First-principles data

Crystal; Space group; Theory; Result
Nb2Se; P4/nmm; r2SCAN+rVV10; "free-carrier plasma frequency 2.92 eV; vF,rms 3.22 ×10⁵ m/s; product of resistivity and mean free path 21.3 ×10⁻¹⁶ Ω m²; plasma frequency along the direction where it is lowest 2.05 eV; plasma frequency along the direction where it is highest 3.27 eV; resistivity–mean free path product along the best axis 17.3 ×10⁻¹⁶ Ω m²"
La2Rh3Bi2; I213, cubic; r2SCAN; "free-carrier plasma frequency 1.45 eV; vF,rms 2.21 ×10⁵ m/s; product of resistivity and mean free path 58.8 ×10⁻¹⁶ Ω m²"
Rh5SnSi; P4/mmm, tetragonal; r2SCAN; "free-carrier plasma frequency 4.54 eV; vF,rms 4.07 ×10⁵ m/s; product of resistivity and mean free path 10.4 ×10⁻¹⁶ Ω m²; plasma frequency along the direction where it is lowest 4.45 eV; plasma frequency along the direction where it is highest 4.59 eV; resistivity–mean free path product along the best axis 9.69 ×10⁻¹⁶ Ω m²"
Mg14CoCrO16; P4/mmm; r2SCAN+U; "free-carrier plasma frequency 1.24 eV; vF,rms 3.55 ×10⁵ m/s; product of resistivity and mean free path 137 ×10⁻¹⁶ Ω m²; plasma frequency along the direction where it is lowest 0.03 eV; plasma frequency along the direction where it is highest 2.15 eV; resistivity–mean free path product along the best axis 45.8 ×10⁻¹⁶ Ω m²"
NbCrNi; Amm2, orthorhombic; r2SCAN; "free-carrier plasma frequency 2.13 eV; vF,rms 1.57 ×10⁵ m/s; product of resistivity and mean free path 18.9 ×10⁻¹⁶ Ω m²; plasma frequency along the direction where it is lowest 2.01 eV; plasma frequency along the direction where it is highest 2.24 eV; resistivity–mean free path product along the best axis 17.9 ×10⁻¹⁶ Ω m²"
LaRu2AsN; Cmcm, orthorhombic; r2SCAN; "free-carrier plasma frequency 3.36 eV; vF,rms 3.87 ×10⁵ m/s; product of resistivity and mean free path 17.8 ×10⁻¹⁶ Ω m²; plasma frequency along the direction where it is lowest 2.75 eV; plasma frequency along the direction where it is highest 3.93 eV; resistivity–mean free path product along the best axis 13.7 ×10⁻¹⁶ Ω m²"
VW2Mo; Fm-3m, cubic; r2SCAN; "free-carrier plasma frequency 6.83 eV; vF,rms 7.89 ×10⁵ m/s; product of resistivity and mean free path 9.11 ×10⁻¹⁶ Ω m²"
La4Mn3Sb8; I-42m, tetragonal; r2SCAN+rVV10; "free-carrier plasma frequency 3.26 eV; vF,rms 5.94 ×10⁵ m/s; product of resistivity and mean free path 32.3 ×10⁻¹⁶ Ω m²; plasma frequency along the direction where it is lowest 0.92 eV; plasma frequency along the direction where it is highest 3.94 eV; resistivity–mean free path product along the best axis 22.9 ×10⁻¹⁶ Ω m²"
MgTaCoIr; F-43m, cubic; r2SCAN; "free-carrier plasma frequency 2.95 eV; vF,rms 3.86 ×10⁵ m/s; product of resistivity and mean free path 23.4 ×10⁻¹⁶ Ω m²"
CoVS2; Pnma; r2SCAN; "free-carrier plasma frequency 1.66 eV; vF,rms 2.09 ×10⁵ m/s; product of resistivity and mean free path 40.0 ×10⁻¹⁶ Ω m²; plasma frequency along the direction where it is lowest 0.62 eV; plasma frequency along the direction where it is highest 2.66 eV; resistivity–mean free path product along the best axis 15.3 ×10⁻¹⁶ Ω m²"
Rb2GaTe3O12; R-3m, rhombohedral; r2SCAN; "free-carrier plasma frequency 1.08 eV; vF,rms 1.40 ×10⁵ m/s; product of resistivity and mean free path 60.3 ×10⁻¹⁶ Ω m²; plasma frequency along the direction where it is lowest 0.85 eV; plasma frequency along the direction where it is highest 1.45 eV; resistivity–mean free path product along the best axis 35.9 ×10⁻¹⁶ Ω m²"
Pd12Cu3In; P4/mmm, tetragonal; r2SCAN; "free-carrier plasma frequency 5.24 eV; vF,rms 3.80 ×10⁵ m/s; product of resistivity and mean free path 8.56 ×10⁻¹⁶ Ω m²; plasma frequency along the direction where it is lowest 5.05 eV; plasma frequency along the direction where it is highest 5.33 eV; resistivity–mean free path product along the best axis 8.10 ×10⁻¹⁶ Ω m²"